| formula | space group | functional | magnetic moment [μB per formula unit] |
|---|---|---|---|
| MnFe3Si4 | R3 | r²SCAN | 5.16 |